Computed values

compound; symmetry; method; E_form [eV per atom]
Ge4C; #12; DFT (PBEsol); 0.37
ReMgO3; #161; DFT (r2SCAN); -2.06